Calculated properties

Q: What does r2SCAN+rVV10 give for C14H26Cu2N4O10 in P-1?
A: The effective mass m_n* for electrons 17° away from the c axis is 5.0 m₀ and the conduction-band effective mass at 14° from the a axis is 11 m₀.

Task: estimate the r2SCAN+rVV10 result for GdPSe2S2 in P-1.
Answer: electron effective mass at 16° from the b axis 0.80 m₀, electron effective mass at 24° from the normal to the bc plane 1.0 m₀ and effective mass m_n* for electrons 19° away from the c axis 2.9 m₀

Task: estimate the r2SCAN result for SrCe2Se2F4 in I4/mmm.
Answer: in-plane electron effective mass m*_ab 4.0 m₀ and m_e* along c 38 m₀

Task: estimate the r2SCAN result for Cs2Zn(N3)4 in Pca21.
Answer: electron effective mass m_e* along the b direction 2.1 m₀, effective electron mass in the a direction 7.0 m₀ and m_e* along c 11 m₀

Q: What does r2SCAN give for Fr2(NH3)H2 in Cm?
A: The electron effective mass m_e* along the b direction is 0.72 m₀, the effective electron mass at 2° to the ab-plane normal is 0.98 m₀ and the conduction-band effective mass at 2° from the a axis is 1.6 m₀.

Task: estimate the r2SCAN+rVV10 result for cesium lead bismuth chloride (CsPbBiCl6) in P312.
Answer: in-plane electron effective mass m*_ab 0.76 m₀ and m_e* along c 1.8 m₀

Q: What does r2SCAN+U give for NiSb3(PO4)6 in R3?
A: The in-plane electron effective mass m*_ab is 38 m₀.

Task: estimate the r2SCAN result for strontium titanium ruthenium oxide (Sr4TiRuO8) in Cmmm.
Answer: effective electron mass in the a direction 34 m₀ and m_e* along c 34 m₀

Q: What does r2SCAN give for sodium silver titanium fluoride (Na2AgTiF8) in Cmmm?
A: The effective electron mass in the a direction is 18 m₀ and the m_e* along c is 24 m₀.

Task: estimate the r2SCAN+U result for cesium barium cobalt fluoride (CsBa2Co2F11) in I-4m2.
Answer: in-plane electron effective mass m*_ab 42 m₀

Task: estimate the r2SCAN+U+rVV10 result for thallium iron bromide (TlFeBr5) in P-1.
Answer: electron effective mass along a direction 10° from [011] 2.0 m₀, electron effective mass at 25° from the normal to the bc plane 3.0 m₀ and electron effective mass along a direction 22° from [110] 16 m₀

Task: estimate the r2SCAN+U result for Sr2NiTeO6 in I4/m.
Answer: in-plane electron effective mass m*_ab 0.44 m₀ and m_e* along c 0.34 m₀

Task: estimate the r2SCAN result for Na2MgGaF7 in Imma.
Answer: electron effective mass m_e* along the b direction 0.57 m₀, effective electron mass in the a direction 0.58 m₀ and m_e* along c 0.59 m₀

Q: What does r2SCAN give for Sr3HfGe2O9 in P-3m1?
A: The in-plane electron effective mass m*_ab is 0.30 m₀ and the m_e* along c is 0.45 m₀.

Task: estimate the r2SCAN+rVV10 result for calcium tin selenide (CaSn2Se3) in Immm.
Answer: electron effective mass m_e* along the b direction 0.087 m₀, m_e* along c 0.43 m₀ and effective electron mass in the a direction 0.60 m₀

Q: What does r2SCAN+rVV10 give for TlAgSn2Cl6 in P1?
A: The electron effective mass along a direction 2° from [110] is 0.58 m₀, the electron effective mass along a direction 18° from [1−11] is 0.88 m₀ and the electron effective mass along a direction 19° from [10−1] is 2.0 m₀.

Task: estimate the r2SCAN+rVV10 result for C16H24B2P2 in P-1.
Answer: electron effective mass along a direction 2° from [111] 1.2 m₀, electron effective mass along a direction 16° from [11−1] 4.5 m₀ and electron effective mass along a direction 21° from [1−10] 5.1 m₀

Task: estimate the r2SCAN result for lithium silver hydride (Li3AgH4) in Pmn21.
Answer: electron effective mass m_e* along the b direction 0.35 m₀, effective electron mass in the a direction 0.39 m₀ and m_e* along c 0.89 m₀

Task: estimate the r2SCAN+rVV10 result for rubidium potassium silver arsenide (RbKAgAs) in Ama2.
Answer: effective electron mass in the a direction 0.22 m₀, m_e* along c 0.63 m₀ and electron effective mass m_e* along the b direction 1.1 m₀

Task: estimate the r2SCAN+U+rVV10 result for copper manganese chloride (CuMnCl6) in C2/m.
Answer: effective mass m_n* for electrons 8° away from the c axis 2.2 m₀, electron effective mass m_e* along the b direction 5.4 m₀ and electron effective mass at 8° from the normal to the bc plane 27 m₀

Task: estimate the r2SCAN+rVV10 result for C12H15NO5 in P21.
Answer: electron effective mass m_e* along the b direction 4.1 m₀ and effective electron mass in the a direction 49 m₀

Task: estimate the r2SCAN+U result for Li5CrBr2Cl6 in Cmmm.
Answer: m_e* along c 8.8 m₀, effective electron mass in the a direction 9.0 m₀ and electron effective mass m_e* along the b direction 12 m₀

Task: estimate the r2SCAN+rVV10 result for cesium barium iodide (CsBa2I5) in Immm.
Answer: electron effective mass m_e* along the b direction 0.68 m₀, effective electron mass in the a direction 0.69 m₀ and m_e* along c 1.1 m₀

Q: What does r2SCAN give for barium gold oxide (BaAuO2) in C2/m?
A: The electron effective mass at 19° from the normal to the bc plane is 0.83 m₀, the electron effective mass m_e* along the b direction is 2.9 m₀ and the effective mass m_n* for electrons 19° away from the c axis is 4.0 m₀.